First-principles data

| formula | space group | functional | result |
|---|---|---|---|
| Zr₃ICl₂ | C2/m, No. 12 | vdW-DF-cx | volume of the conventional unit cell 597.8 Å³; number of formula units Z 4; volume per atom 24.91 Å³ |
| LaW2O7 | I4/mmm | DFT-r2SCAN | volume of the conventional unit cell (Z = 2) 251.6 Å³ |
| Ni₃Au₃Pd₂ | C222, No. 21 | optPBE-vdW | volume of the conventional unit cell (16 atoms) 239.8 Å³ |
| Ag₂Au₂Br₃Cl₅ | P1, No. 1 | r2SCAN+D3(BJ) | volume of the conventional unit cell 306.8 Å³; number of formula units Z 1 |
| NaLiPdO₂ | Imm2, No. 44 | DFT-r2SCAN | volume of the conventional unit cell (10 atoms) 121.9 Å³ |
| BaMnB₂O₅ | P2₁/c, No. 14 | r2SCAN+U | volume of the conventional unit cell (Z = 4) 468.4 Å³ |
| lithium nickel oxide (LiNiO₂) | I4₁/amd, No. 141 | DFT-r2SCAN | volume of the conventional unit cell 129.9 Å³; number of formula units Z 4 |
| InGaB2As4 | P1 | SevenNet-0 (machine-learned potential) | volume of the conventional unit cell 152.7 Å³; number of atoms in the cell 8; volume per atom 19.09 Å³ |
| Ga₅N₃Sb₂ | R3m, No. 160 | DFT-PBEsol | volume of the conventional unit cell (hexagonal axes, 30 atoms) 492.1 Å³ |
| Ni6BeSi | P4/mmm | DFT-r2SCAN | volume of the conventional unit cell (Z = 1) 81.04 Å³ |
| Hg2SiS4 | I-42m | DFT-PBEsol | volume of the conventional unit cell (14 atoms) 336.1 Å³ |
| L12 yttrium trialuminide | Pm3̄m, No. 221 | DFT-PBE | volume of the conventional unit cell (4 atoms) 77.22 Å³ |
| ordered Ge₀.₅Si₀.₅ | Pnma, No. 62 | r2SCAN+rVV10 | volume of the conventional unit cell (8 atoms) 169.4 Å³ |
| potassium tritelluride (K₂Te₃) | Cmc2₁, No. 36 | r2SCAN+rVV10 | volume of the conventional unit cell 738.4 Å³; number of atoms in the cell 20 |
| zinc blende boron nitride | - | PBE+D3(BJ) | volume of the conventional unit cell 47.47 Å³; number of atoms in the cell 8; volume per atom 5.934 Å³ |
| Li₂VF₅ | C2/c, No. 15 | r2SCAN+U | volume of the conventional unit cell 333.4 Å³; number of formula units Z 4; volume per atom 10.42 Å³ |
| fluorite-type AuIn₂ | - | DFT-r2SCAN | volume of the conventional unit cell (12 atoms) 283.9 Å³ |
| Nb₆CuGe | Pm3̄, No. 200 | DFT-r2SCAN | volume of the conventional unit cell (Z = 1) 134.6 Å³ |
| SrCuSi | P6̄m2, No. 187 | OFR2 | volume of the conventional unit cell 66.48 Å³; number of atoms in the cell 3 |
| CsCl-type LuAu | - | DFT-PBEsol | volume of the conventional unit cell 42.09 Å³; number of atoms in the cell 2 |
| Sn₂GeSiO₈ | Cmm2, No. 35 | DFT-PBEsol | volume of the conventional unit cell 248.0 Å³; number of atoms in the cell 24; volume per atom 10.33 Å³ |
| Cd₃SSeTe | Imm2, No. 44 | DFT-PBEsol | volume of the conventional unit cell (Z = 2) 346.7 Å³ |
| L21 NbRu₂Al | - | optB88-vdW | volume of the conventional unit cell (16 atoms) 239.2 Å³ |
| Sr2WO4S | P-1 | DFT-r2SCAN | volume of the conventional unit cell (Z = 10) 1457 Å³ |
| cubic HfO2 | Fm-3m | PW91 | volume of the conventional unit cell (12 atoms) 131.8 Å³ |
| Sn₂SiGe₂ | R3m, No. 160 | GFN1-xTB (tight binding) | volume of the conventional unit cell (hexagonal axes) 818.7 Å³; number of formula units Z 6; volume per atom 27.29 Å³ |
| YLu₃As₂SbBi | Pm, No. 6 | DFT-r2SCAN | volume of the conventional unit cell (Z = 1) 210.0 Å³; volume per atom 26.25 Å³ |
| skutterudite iridium triantimonide | - | DFT-PBEsol | volume of the conventional unit cell 798.4 Å³; number of formula units Z 8 |
| NbReS₄ | P6̄m2, No. 187 | r2SCAN+D3(BJ) | volume of the conventional unit cell (6 atoms) 111.0 Å³ |
| MgPt₅Pd₂ | I4/mmm, No. 139 | DFT-PBEsol | volume of the conventional unit cell (16 atoms) 237.1 Å³ |
| Ca3Nb2O8 | C2/m | DFT-r2SCAN | volume of the conventional unit cell (Z = 2) 389.4 Å³ |
| indium(I) bromide (InBr) | Fm3̄m, No. 225 | DFT-PBEsol | volume of the conventional unit cell 272.5 Å³; number of formula units Z 4; volume per atom 34.06 Å³ |